compound  symmetry  theory  mean atomic volume [A^3/atom]
kesterite-type Cu2ZnGeS4  -  r2SCAN+rVV10  18.3
ZrIr3Si2  C2/m, monoclinic  r²SCAN  15.4